When N_{S} in stannite Cu2HgS4Sn (growth conditions giving the lowest defect formation energy) is calculated with r²SCAN with HSE06 band edges, the formation energy with the Fermi level at midgap is 3.27 eV.

When H_{i} in InS6Sc3 [#146] (growth conditions giving the lowest defect formation energy) is calculated with r²SCAN with HSE06 band edges, the formation energy with the Fermi level at midgap is 0.97 eV.

When V_{O} in Nb3O6Ti [#148] (at (0.03, 0.21, 0.67), Wyckoff 18f, defect E_form minimized over allowed chemical potentials) is calculated with r²SCAN with HSE06 band edges, the formation energy with the Fermi level at midgap is 1.35 eV.

We ran r²SCAN with HSE06 band edges on Cu_{Zn} in SZn [#156] (Wyckoff 1b, x = 1/3, y = 2/3, z = 0.75, at the chemical potential limit most favourable to the defect) (remark: further charges may be stable) and found that its formation energy with the Fermi level at midgap is 0.06 eV.